Calculated properties

## PtMgSc [#63]
r2SCAN results
unit-cell volume (12 atoms): 223.7 Å³